DFT results

Within r2SCAN with HSE06 band edges, O on N's site in wurtzite GaN (space group P63mc) (in the growth that favours it most) (remark: further charges may be stable) is found to have a defect formation enthalpy with the Fermi energy at midgap of -0.25 eV. La2Y (space group I4/mmm) was studied in DFT-PBEsol, where its G equals 16 GPa and its Young's modulus of elasticity equals 41 GPa.